Calculated properties

1. cubic BiLi$_{2}$K (Fm$\bar{3}$m, cubic): r²SCAN with spin-orbit coupling split-off energy of the valence edge in r2SCAN 1.91 eV, spin splitting at the valence edge in r2SCAN 0.000 meV, Rashba coefficient of the valence edge in r2SCAN 0.00 eV Å, spin splitting at the conduction edge in r2SCAN 0.000 meV, Rashba coefficient of the conduction edge in r2SCAN 0.00 eV Å